1. La3Ti2Ge4N11 in P4bm, #100: Meep, on r²SCAN with the gap of HSE06 metalens zone efficiency at 532 nm 58 %